DFT results

| Compound | Symmetry | System | Functional | Remark | Result |
|---|---|---|---|---|---|
| Na2LiUBr6 | P2_1/c, #14 | - | r²SCAN+U | - | energy above the ground-state hull 38 meV per atom; density 4.37 g cm⁻³ |
| Ca6Si2NH | P2_1/c, #14 | - | DFT-r2SCAN | - | V_zz(Si) 1.34 ×10²¹ V/m²; quadrupole asymmetry parameter for silicon 0.86; V_zz(N) 0.155 ×10²¹ V/m²; quadrupole asymmetry parameter for nitrogen 0.99; absolute value of eQV_zz/h at the nitrogen nucleus 0.076 MHz; highest pure quadrupole resonance frequency of nitrogen 0.076 MHz |
| FeN4 (iron tetranitride) | P-1, #2 | - | LAK | - | largest local magnetic moment (spin contribution) 0.000 μB |
| RuIrZn | I4mm, #107 | - | DFT-r2SCAN | - | shear modulus of elasticity 119 GPa; Young's modulus of elasticity 305 GPa; Poisson's ratio 0.28; density 14.3 g cm⁻³; bulk modulus under hydrostatic loading 229 GPa; universal elastic anisotropy (A_U) 0.44 |
| Bi6MgO4(PO4)4 | P-1 | - | r²SCAN shifted to the HSE06 gap with spin–orbit coupling | - | photon energy hν at the 1 per micron onset of direct absorption 4.39 eV; calculated energy difference ΔE (absorption onset minus band gap) 0.12 eV; photon energy hν at the 10 per micron onset of direct absorption 4.69 eV; direct contribution to the absorption coefficient at 589 nm 0.00 per μm; ideal solar cell efficiency for a 0.5 μm thick absorber with direct absorption only 0.0 % |
| Cu2MgGeTe4 | I-4 | temperature: 300 | r²SCAN+rVV10 | - | lattice thermal conductivity κ_L in the c direction at room temperature from the phonon BTE with the r2SCAN functional 5.19 W m⁻¹ K⁻¹ |
| Ag2HgGeTe2Se2 | C2 | - | r²SCAN with spin–orbit coupling | The undoped crystal's own electrons and holes change the coefficient by 10 μV/K or more up to 10¹⁸ per cm³ at 300 K, up to 10¹⁹ at 600 K and up to 10²⁰ at 900 K, and the second set's often at heavier doping and lower temperature too. Those values, of which some even have their sign reversed, hang on the gap, and on giving electrons and holes the same relaxation time. r2SCAN usually makes a gap too narrow. HSE06 gives these bands a gap of 0.46 eV | S_undoped(300 K) with DOS scattering -248 μV/K; S_undoped(600 K) with DOS scattering -143 μV/K; S_undoped(900 K) with DOS scattering -103 μV/K |
| CaNbO3 | R-3c, #167 | - | DFT-r2SCAN | - | net magnetization 0.032 T; degree of spin polarisation at the Fermi energy 9 % |